Hf3N4 (space group C2/m), interstitial Hf
functional: r2SCAN with HSE06 band edges
remark: further charges may be stable
transition level below conduction band (+1/0): 0.00 eV